antifluorite Rb2S in Fm-3m was studied in LAK, where its unit cell volume (Z = 4) equals 469.0 Å³ and its volume per atom equals 39.08 Å³.

MnFeAl in P3m1 was studied in r2SCAN, where its unit cell volume (Z = 2) equals 79.44 Å³.

Within r2SCAN, Ti2TaOs2Au2 in I4/mmm is found to have a unit-cell volume (Z = 2) of 221.8 Å³.

hcp Hf in P63/mmc was studied in r2SCAN, where its unit cell volume equals 44.70 Å³ and its number of atoms in the cell equals 2.

Ni3AuInBi in P-6m2 was studied in r2SCAN, where its unit cell volume equals 99.13 Å³, its number of atoms in the cell equals 6 and its volume per atom equals 16.52 Å³.

LiNiRuGe in P4_2/mmc was studied in r2SCAN, where its cell volume equals 95.20 Å³, its number of formula units Z equals 2 and its volume per atom equals 11.90 Å³.

CSi7 in P3m1 was studied in PBEsol, where its cell volume equals 139.4 Å³ and its number of formula units Z equals 1.

Within PET-OMat-S (machine-learned potential), La5PSb4 in I4/mmm is found to have a unit cell volume of 673.0 Å³, a number of formula units Z of 2 and a volume per atom of 33.65 Å³.

cadmium thiogallate (CdGa2S4) was studied in PBE, where its volume of the conventional unit cell (14 atoms) equals 330.3 Å³.

Within PBEsol, MgTiO3 in Pm-3m is found to have a volume of the unit cell of 55.21 Å³, a number of atoms in the cell of 5 and a volume per atom of 11.04 Å³.

Within HSE12s, NiSn2 in I4/mcm is found to have a volume of the unit cell (Z = 4) of 222.8 Å³ and a volume per atom of 18.56 Å³.

Within LDA, HfNb3P4 in Pm-3m is found to have a cell volume V (Z = 1) of 127.8 Å³ and a volume per atom of 15.97 Å³.